DFT results

According to PBEsol+D3(BJ), calomel (mercurous chloride) (remark: doubtful: it relaxed to a cell whose proportions differ from the given one's by over 8%) has a unit cell volume (8 atoms) of 180.8 Å³. At the r2SCAN level, Ca2MnRh4Ge3 (P-4m2) shows a unit cell volume of 177.8 Å³, a number of formula units Z of 1 and a volume per atom of 17.78 Å³.